DFT results

| Crystal | Symmetry | Case | Method | Remark | Result |
|---|---|---|---|---|---|
| C6H8N4O2 | P2_1/c, no. 14 | - | r2SCAN+rVV10 | - | single-crystal elastic constant C46 -3.6 GPa |
| TlCeCoF6 | P-31c | - | r2SCAN+U | - | convex hull distance ΔE_hull 138 meV per atom; volumetric mass density 5.01 g/cc |
| Au(SeO3)Cl | P-1 | F on Cl's site, site 2i at 0.27 0.2 0.43, in equilibrium with the phases into which the crystal would decompose | r2SCAN+rVV10 with HSE06 band edges | - | defect formation energy of the 0 charge state for EF at the valence band edge 0.36 eV |
| Ca2Ir4GeP3 | P-4m2 | - | DFT (r2SCAN) | - | Ca 3d partial density of states at the Fermi level per eV per Ca atom 0.23; Ir 5d partial density of states at the Fermi level per eV per Ir atom 0.30; Ge 4s partial density of states at the Fermi level per eV per Ge atom 0.033; Ge 4p partial density of states at the Fermi level per eV per Ge atom 0.34; P 3p partial density of states at the Fermi level per eV per P atom 0.20 |
| Bi2(SeO4)(TeO3)2 | C2/c, no. 15 | - | DFT (r2SCAN) | - | maximum phonon frequency 895 1/cm; highest long-wavelength LO phonon frequency ωLO 895 1/cm; average phonon frequency 331 1/cm; Debye characteristic temperature from the first moment of the phonon spectrum 635 K; widest phononic band gap 93 1/cm; ZPE 61.6 meV per atom |
| ScAg4In | P6/mmm, no. 191 | - | DFT (r2SCAN) | - | zz component of the Sc electric-field-gradient tensor in its principal axis system -2.58 ×10²¹ V/m²; EFG asymmetry (Sc) 0.00; magnitude of the Sc quadrupole coupling constant 13.7 MHz; highest Sc NQR frequency 2.94 MHz; zz component of the Ag electric-field-gradient tensor in its principal axis system 4.04 ×10²¹ V/m²; EFG asymmetry (Ag) 0.00 |
| LaAuO | P4/nmm, no. 129 | - | r2SCAN with spin–orbit coupling | - | band gap Eg including spin-orbit coupling (r2SCAN) 0.45 eV |
| CdGeAs2(110) on CdSnP2(110) | - | - | r2SCAN+rVV10 | - | interface separation work (W_sep) 1.53 J m-2; distance between the closest film and substrate atoms 2.34 Å; interfacial dipole shift -0.08 eV |
| In5P2Sb3 | Immm, no. 71 | - | DFT (PBEsol) | - | E_f 0.02 eV per atom |
| K2NaCuCl5 | Cmc2_1, no. 36 | - | r2SCAN+U+rVV10 | - | E_f -1.69 eV per atom |
| Na3Gd2(BO3)3 | Amm2, no. 38 | - | DFT (r2SCAN) | - | NN B–O separation 1.36 Å; NN Na–O separation 2.30 Å; NN Gd–O separation 2.33 Å |
| Cd7ZnTe8 | F-43m, no. 216 | tellurium vacancy (V_Te), Wyck. 16e, frac. coords [0.38, 0.38, 0.38] | DD-RSH-CAM | further charges may be stable | (+2/0) CTL above the VBM 1.04 eV; (+2/0) CTL below the CBM 0.97 eV |
| Mg4In10Ga | I4/m, no. 87 | - | DFT (r2SCAN) | - | plasma energy 5.60 eV; rms band velocity at the Fermi level 8.81 ×10⁵ m/s; product of resistivity and mean free path 14.6 ×10⁻¹⁶ Ω m²; lowest Drude plasma frequency 4.63 eV; maximum plasma frequency 6.02 eV; figure of merit ρλ along the optimal transport axis 12.9 ×10⁻¹⁶ Ω m² |
| CsCd2Zn2As3 | P4mm, no. 99 | - | r2SCAN+rVV10 | - | NN Zn–As separation 2.52 Å; NN Cd–As separation 2.67 Å; NN Cs–As separation 3.76 Å |
| Rb2LiAsF6 | Fm-3m | - | DFT (r2SCAN) | - | orientationally averaged electronic relative permittivity εr,∞ 2.470; isotropically averaged refractive index n(λ → ∞) 1.572; linear birefringence (e-ray index minus o-ray index) 0.000 |
| germanium tetrafluoride | I4/mmm, no. 139 | temperature: 300 | r2SCAN+rVV10 | - | largest principal value of the r2SCAN BTE lattice thermal conductivity tensor at room temperature 6.71 W/(m K); direction-averaged phonon thermal conductivity of the isotopically pure crystal at room temperature from the Boltzmann transport equation with r2SCAN 5.00 W/(m K); τ_4ph⁻¹/τ_tot⁻¹ for heat-carrying modes (r2SCAN-BTE, T = 300 K) 19.0 %; phonon mean free path at 50% cumulative lattice thermal conductivity at room temperature (BTE, r2SCAN) 3.6 nm; κph,a (300 K, r2SCAN BTE) 6.71 W/(m K); b-axis lattice thermal conductivity at room temperature from the Boltzmann transport equation with r2SCAN 6.71 W/(m K) |
| PuICl6 | C2/m, no. 12 | - | r2SCAN+rVV10 | - | mean Bader basin volume V_Bader of Pu 16.9 Å^3; mean Bader basin volume V_Bader of I 44.3 Å^3; mean Bader basin volume V_Bader of Cl 32.1 Å^3 |
| NiCu14Sn | Amm2, no. 38 | - | DFT (r2SCAN) | - | Ni 3d orbital occupancy per atom 9.0; occupied Ni 3d band centre relative to EF -1.69 eV; Cu 3d orbital occupancy per atom 9.8; occupied Cu 3d band centre relative to EF -3.06 eV; Sn 5s orbital occupancy per atom 1.5; occupied Sn 5s band centre relative to EF -8.71 eV |
| Pb3Ga3Ge2SbO14 | P321, no. 150 | - | DFT (PBEsol) | - | theoretical smallest valence-to-conduction band gap at the same k-point 2.791 eV |
| MgCoRhSn | F-43m | - | DFT (r2SCAN) | - | mean Bader basin volume V_Bader of Mg 5.2 Å^3; mean Bader basin volume V_Bader of Co 15.3 Å^3; mean Bader basin volume V_Bader of Rh 21.6 Å^3; mean Bader basin volume V_Bader of Sn 18.4 Å^3 |
| In8Sn | I4/mmm, no. 139 | - | DFT (r2SCAN) | - | mean atomic volume 26.5 Å^3/atom |
| amorphous Ge32Sb16Se31Te21 | - | - | r2SCAN+rVV10 | a learned potential made the glass | dielectric constant (electronic part) 15.2; static dielectric constant ε0 33.8 |
| monoclinic tungsten trioxide | P2_1/c, no. 14 | -3% [100] uniaxial strain, lateral dimensions fixed | DFT (PBEsol) | - | lowest Γ-point phonon frequency excluding acoustic modes (imaginary reported as negative) 35.05 1/cm |
| PbTe | P63/mmc | - | MACE-MPA-0 (machine-learned potential) | - | maximum phonon frequency at Γ (simulation cell) 99.83 1/cm |
| cobalt monosilicide | Pnma, no. 62 | - | DFT (r2SCAN) | With all its spins parallel, the crystal lies 31 meV per spin above this order in r2SCAN, which is far less than in the model. So its spins don't follow the model, and none of these values can be relied on | antiferromagnetic transition temperature 349 K; MFA critical temperature Tc 531 K; θCW -158 K; energy width of the spin-wave spectrum 788 meV; maximum spin-wave velocity 190 km/s |
| V2WCr2 | Cmcm, no. 63 | - | DFT (r2SCAN) | - | plasma energy 5.75 eV; rms band velocity at the Fermi level 4.74 ×10⁵ m/s; product of resistivity and mean free path 7.89 ×10⁻¹⁶ Ω m²; lowest Drude plasma frequency 4.63 eV; maximum plasma frequency 6.40 eV; figure of merit ρλ along the optimal transport axis 6.44 ×10⁻¹⁶ Ω m² |
| Si4GeSn3 | Cmm2, no. 35 | - | hybrid DFT (HSE06) | - | mean atomic volume 25.4 Å^3/atom |
| SrMnIrP2 | I-4m2, no. 119 | - | DFT (PBEsol) | - | mean atomic volume 17.3 Å^3/atom |
| YRu2SiC | Cmcm, no. 63 | - | DFT (r2SCAN) | - | real permittivity ε′ at 633 nm 3.4; imaginary part of the dielectric function at 633 nm 18 |
| monoclinic vanadium sesquioxide | - | - | r2SCAN+DMFT at 600 K with no U on the anions, paramagnetic, from the conductivity under 0.5 eV | as a metal, which may be false | ħω_p (DMFT, σ(ω) integrated from 0 to 0.5 eV) 2.74 eV |
| YBiRuO6 | P-31c, no. 163 | - | DFT (r2SCAN) | - | site-resolved magnetic moment (Bi) -0.03 μB; site-resolved magnetic moment (Ru) 1.27 μB; site-resolved magnetic moment (O) 0.06 μB |
| W3MoFe8 | P3m1, no. 156 | - | DFT (r2SCAN) | metallic, and in good metals electrons carry most of the heat | B/G 1.88; longitudinal elastic wave velocity (vl) 5.66 km/s; shear wave velocity 3.16 km/s; average sound velocity 3.51 km/s; Debye characteristic temperature 446 K; theoretical minimum κL 1.2 W/(m K) |